DFT results

kyawthuite (BiSbO₄) in C2/c, no. 15 by r²SCAN -> cell volume V (24 atoms) 315.4 Å³
WO3 in Pbcn by HSE06 -> cell volume V (32 atoms) 441.8 Å³, volume per atom 13.81 Å³
Sc₃Ti₅P₈ in R3̄m, no. 166 by SOGGA -> cell volume V (hexagonal axes) 761.4 Å³, number of atoms in the cell 48, volume per atom 15.86 Å³
SrMgSe₂ in P4/mmm, no. 123 by PBEsol -> cell volume V 102.9 Å³, number of atoms in the cell 4
Ca₃ZnSi₂ in Pnma, no. 62 by r²SCAN -> cell volume V 598.1 Å³, number of formula units Z 4, volume per atom 24.92 Å³
PtBi₂ in Fm3̄m, no. 225 by r²SCAN+rVV10 -> cell volume V 311.6 Å³, number of atoms in the cell 12
guanajuatite (Bi₂Se₃) by r²SCAN -> cell volume V (20 atoms) 593.5 Å³
Ta2N in P-31m by r²SCAN -> cell volume V 119.5 Å³, number of formula units Z 3